Computed values

## Ca6PtAg [Amm2]
r2SCAN meta-GGA results
distance to the convex hull: 12 meV atom⁻¹
E_coh: 3.03 eV atom⁻¹
N(E_F): 0.71 per eV per atom
bare electronic specific heat coefficient γ: 13.36 mJ/(mol K²)
ρ_calc: 3.47 g/cm3
formation enthalpy with spin-orbit coupling: -0.390 eV atom⁻¹

## Y2Ag2Te3Se [Cm, no. 8]
r2SCAN+rVV10 results
S_vib(50 K): 71.2 J/(mol K)
S_vib(100 K): 164.8 J/(mol K)
S_vib(200 K): 288.0 J/(mol K)
S_vib(298 K): 364.8 J/(mol K)
S_vib(600 K): 502.4 J/(mol K)
S_vib(1000 K): 604.0 J/(mol K)